First-principles data

## argyrodite Ag8GeS6, using the r²SCAN-relaxed structure
DD-RSH-CAM with spin-orbit coupling results
calculated smallest direct gap: 1.75 eV
experiment: band gap = 1.4 eV (single crystal)

## alpha-Sm2S3 [Pnma]
r2SCAN results
remark: 4f levels left out
calculated smallest direct gap: 1.06 eV
experiment: band gap = 1.71 eV (orthorhombic)

## LiSi2BO6 [P21]
HSE06 results
calculated smallest direct gap: 7.61 eV
calculated band gap with SOC: 7.61 eV

## monoclinic Ba2LaSbO6 [#12]
HSE06 results
calculated smallest direct gap: 5.83 eV
calculated band gap with SOC: 5.81 eV
calculated min. direct gap (incl. SOC): 5.83 eV

## LiBiNiF6 [P42nm]
HSE06 results
calculated smallest direct gap: 5.83 eV
calculated band gap with SOC: 5.24 eV

## monoclinic BiNb3O9 [#11]
HSE06 results
calculated smallest direct gap: 3.44 eV
calculated band gap with SOC: 3.37 eV
calculated min. direct gap (incl. SOC): 3.37 eV

## triclinic BeCrSnF6 [#1]
HSE06 results
calculated smallest direct gap: 4.05 eV
calculated band gap with SOC: 3.94 eV

## monoclinic CsRbKH3 [#11]
HSE06 results
calculated smallest direct gap: 3.81 eV
calculated band gap with SOC: 3.81 eV

## monoclinic Cs2Ba3Mo3Re2O20 [#9]
HSE06 results
calculated smallest direct gap: 4.74 eV

## gillespite-type SrCrSi4O10
HSE06 results
calculated smallest direct gap: 4.33 eV

## triclinic NiHCl4 [#2]
HSE06 results
calculated smallest direct gap: 3.00 eV

## C26H32Cd2N6O12 [P-1]
HSE06 results
calculated smallest direct gap: 4.68 eV
calculated band gap with SOC: 4.63 eV